Q: What does r2SCAN meta-GGA give for Mg3CdO4 [Pmmm]?
A: The atomic volume is 10.4 A^3/atom.

Q: What does r2SCAN meta-GGA give for VTe2 [Pnnm] (remark: not the ground state; doubtful: it includes the strain energy of another functional's geometry)?
A: The E_form is -0.38 eV atom⁻¹.